Simulation summary

## NbRh3Al2 in P4/mmm, tetragonal
SevenNet-0 (machine-learned potential) results
V/N: 14.3 Å3/atom